Compound & Symmetry & Functional & Density of states N(E) averaged over approximately EF ± 0.2 eV [states/eV per atom] & Average Fermi velocity [10⁵ m/s] \\
\hline
rhombohedral Ti2SbS & R3m & HSE12s+SOC & 0.485 & 4.804 \\